1. Zr₂Rh/cadmium sulfide (0001) contact: r2SCAN with HSE06 band edges (remark: this method failed its lab check) electron Schottky barrier -0.41 eV, hole Schottky barrier 2.58 eV
2. Ba₂ZnO₃ [C2/c], barium interstitial: r2SCAN with HSE06 band edges (remark: further charges may be stable) (+2/0) thermodynamic transition level above the valence band edge 3.64 eV, (+2/0) thermodynamic transition level below the conduction band edge 0.77 eV
3. CaRhCu₄ [F4̄3m]: PET-MAD-S 1.6 (machine-learned potential) longitudinal sound speed in the polycrystalline material 4.844 km/s, polycrystalline transverse sound velocity 2.604 km/s, Debye temperature from elastic constants 359.3 K
4. FeTi(PO₄)₂ [P1]: r2SCAN+U P–O nearest-neighbor distance 1.48 Å, Ti–O nearest-neighbor distance 1.86 Å, Fe–O nearest-neighbor distance 1.99 Å
5. Pt₂BrCl₅I₂ [Cm]: PET-OMAD-S+D3(BJ) (machine-learned potential) shear modulus (VRH average) 17.14 GPa, E_Hill 44.44 GPa, frequency of the highest optical mode at Γ in the computed cell 332.4 cm-1, mixing enthalpy with respect to C2/m PtCl₃I and C2/m PtBr₃I -5.879 meV atom⁻¹, Hill-averaged Poisson ratio 0.296
6. EuGaF₆ [Fm3̄m]: r²SCAN magnetic moment on the europium atom 5.87 Bohr magnetons
7. Rb₄BiNp₃Te₈ [R3̄m]: r2SCAN+rVV10 magnetic moment per atom 0.25 μB per atom
8. AsP₃O₄F₄ [P1]: rVV10 lowest zone-centre optic mode frequency (negative when imaginary) 57.85 cm-1
9. Pr₄Mg₇Ge₆ [C2/m]: r²SCAN volume 23.2 Å³/atom
10. BaSrAs2 [P-62m]: r2SCAN+rVV10 main component Vzz of the EFG tensor at Ba -4.64 ×10²¹ V/m², Ba quadrupolar asymmetry parameter ηQ 0.15, Ba quadrupolar coupling constant CQ (absolute value) 26.5 MHz, highest Ba NQR frequency 13.3 MHz, main component Vzz of the EFG tensor at Sr -1.97 ×10²¹ V/m², Sr quadrupolar asymmetry parameter ηQ 0.48
11. YMoO₃ [Pnma]: r2SCAN+U volume 12.4 Å³/atom
12. Zr10GaSb6 [P-31m]: r²SCAN optical absorption per unit volume of a small spherical particle in water between 400 and 700 nm 16 μm²/μm³, optical absorption per unit volume of a small spherical particle in water between 700 and 1350 nm 5.3 μm²/μm³
13. Cs2AgCrI6 [Fm-3m]: r2SCAN+U+rVV10 shifted to the HSE06 gap direct absorption coefficient at 589 nm 30 per μm, ideal solar cell efficiency η (thickness L = 0.5 μm, direct absorption) 21.3 %
14. Sc₂Nb₃Si₃ [Amm2]: r²SCAN electron occupation of the 3d subshell per scandium atom 1.9, occupied Sc 3d band center relative to the Fermi level -1.75 eV, electron occupation of the 4d subshell per niobium atom 4.4, occupied Nb 4d band center relative to the Fermi level -2.32 eV, electron occupation of the 3p subshell per silicon atom 3.0, occupied Si 3p band center relative to the Fermi level -3.07 eV
15. RaGa2GeS6 [P1]: r²SCAN electron DOS effective mass 2.9 m_0, electron effective density of states (Nc) at room temperature 1.2e+20 cm⁻³, energy difference between the first and second conduction bands 0.20 eV, hole effective mass mp* 1.8 m_0, hole DOS effective mass 5.0 m_0, effective valence band density of states (300 K) 2.8e+20 cm⁻³
16. RaHgBr4 [I41/amd]: r2SCAN+rVV10 computed Eg 2.75 eV
17. TlHfH₂Cl₈ [C2/m]: r2SCAN+rVV10 unscreened plasma frequency 1.78 eV, vF,rms 4.79 ×10⁵ m/s, ρ0λ product 73.9 ×10⁻¹⁶ Ω m², lowest Drude plasma frequency 0.10 eV, maximum plasma frequency 3.08 eV, product of bulk resistivity and mean free path (ρ0λ) along the optimal axis 24.8 ×10⁻¹⁶ Ω m²
18. P63/mmc Re(0001) on P21/c MoO2(100), fit 3: r2SCAN+rVV10 interfacial work of separation 2.54 J/m², shortest interatomic distance across the interface 2.03 Å, contact potential difference (CPD) 0.618 eV
19. Mg3ZnSe3Te [Pm]: r2SCAN+SOC computed Eg 2.45 eV
20. fluorite-type PtSn₂ [Fm3̄m], rhenium-for-tin substitution, substituted fraction x = 1/16: MACE-MPA-0 (machine-learned potential) substitution energy E_sub 2.76 eV
21. chromium(110) in contact with lanthanum scandate (100) (orthorhombic perovskite type): r2SCAN+rVV10 (remark: this method failed a lab check: a work of adhesion's change between two substrates) interfacial work of separation 2.12 J/m², work of adhesion Wad (at most 2γ_metal) 2.12 J/m², Young contact angle θY 109 deg
22. C₁₂H₁₂N₂O₅ [P1̄]: r2SCAN+rVV10 hull distance 316 meV atom⁻¹, cohesive energy 4.91 eV atom⁻¹, ρ_calc 1.60 g/cm3
23. Rb₂PdPt₂S₄ [Fmmm]: HSE computed Eg 1.82 eV
24. strontium hexafluorosilicate (SrSiF₆) [Fm3̄m]: r²SCAN computed minimum vertical gap between the valence and conduction bands 7.97 eV